Computed values

At the r²SCAN+rVV10 level, Ge2TaSe4 (Pbam) shows a magnetic moment of 0.00 μB/formula unit.
At the DFT (r2SCAN) level, MnHf2 (Fd-3m) shows a M_tot of 0.00 μB per formula unit.
According to hybrid DFT (HSE06), Mn6FeInO2 (Fm-3m) (remark: another spin order may be lower) has a magnetic moment of 27.18 μB/formula unit.
At the DFT (r2SCAN) level, Li2Ag6Al (P42/mnm) shows a net moment per formula unit of 0.00 μB.
According to DFT (r2SCAN), MoMn2N (R3m) (remark: another spin order may be lower) has a total magnetic moment per formula unit of 4.26 μ_B.
At the DFT (r2SCAN) level, Zn2SiTe4 (I-4) shows a net moment of 0.00 μB/formula unit.
At the DFT (PBEsol) level, CoNiAl (F-43m) (remark: another spin order may be lower) shows a total magnetic moment of 1.59 μB per formula unit.
According to DFT (r2SCAN), PtV2Nb (P4_2/mmc) has a total magnetic moment of 0.00 μB per formula unit.
According to DFT (r2SCAN), Ba2Fe2O5 (Pbam) has a net magnetic moment of 0.00 μB per formula unit.
According to DFT (r2SCAN), ScTaBe2B2 (P-6m2) has a total magnetic moment per formula unit of 0.00 μ_B.
At the DFT (r2SCAN) level, MnTaO3 (R-3) shows a net magnetic moment of 4.0 μB per formula unit.
At the r²SCAN+D4 level, NbO2I (Pnma) shows a magnetic moment of 0.00 μB per formula unit.
At the DFT (r2SCAN) level, Ti6ZnN4 (R-3m) shows a net moment per formula unit of 0.00 μB.
According to DFT (r2SCAN), Al5NiPt2Co2 (Amm2) (remark: another spin order may be lower) has a net magnetic moment of 1.78 μB per formula unit.
According to optB88-vdW, IrSi3 (iridium trisilicide) (P6_3mc) has a net magnetic moment of 0.00 μB per formula unit.
At the DFT (r2SCAN) level, Ni2RhIr2 (Cmcm) (remark: the magnetic order is undecided) shows a magnetic moment of 2.46 μB per formula unit.
According to DFT (r2SCAN), Ir2MgSc3 (P-3m1) has a total spin moment per formula unit of 0.00 μB.
According to DFT (r2SCAN), SnCrRbSe4 (P1) (remark: another spin order may be lower) has a total spin moment per formula unit of 3.00 μB.
According to DFT (r2SCAN), Nb5O12 (I-4) has a total spin moment of 1.00 μB/formula unit.
According to r²SCAN+rVV10, Cu3GeO4 (I-42m) has a magnetic moment of 1.01 μB per formula unit.
At the DFT (PBE) level, PdNb2S5 (C2/m) shows a magnetic moment of 0.00 μB per formula unit.
At the DFT (r2SCAN) level, FeYC (I4/mmm) shows a total magnetic moment of 0.00 μB/formula unit.
According to DFT (LDA), TaCo2 (Fd-3m) has a total spin moment of 0.17 μB per formula unit.
According to DFT (r2SCAN), Mn3Bi2Sb (P63/mmc) has a total magnetic moment of 11.72 μB per formula unit.
At the r²SCAN+rVV10 level, CuLaPO (P4/nmm) shows a magnetic moment of 0.00 μB per formula unit.
At the r²SCAN+U level, CrGe2O6 (P4_2/mnm) (remark: the magnetic order is undecided) shows a net magnetic moment of 0.00 μB per formula unit.
According to HSEsol, La4Cu2O4(SO4)Se2 (Ccce) has a total magnetic moment per formula unit of 0.00 μB.
According to DFT (PBEsol), LiTbS2 (R-3m) (remark: other calculations of this phase find no net moment) has a M_tot of 6.0 μB per formula unit.
At the r²SCAN+rVV10 level, Cs3SbO4 (I-42m) shows a total spin moment of 0.00 μB per formula unit.
At the DFT (r2SCAN) level, Mn2Ir (Cmcm) shows a total magnetic moment per formula unit of 0.00 μ_B.
According to DFT (r2SCAN), Co5Fe4 (I4/mmm) has a net moment of 20.69 μB/formula unit.
At the DFT (PBE) level, HP-SnPdLa shows a net magnetic moment of 0.00 μB/formula unit.